praseodymium scandium silicide PrScSi [No. 139]
functional: GGA-PBEsol
magnetic moment per formula unit: 2.82 μB

titanium tin antimonide TiSnSb [No. 70]
functional: r²SCAN
net moment: 0.00 μB/formula unit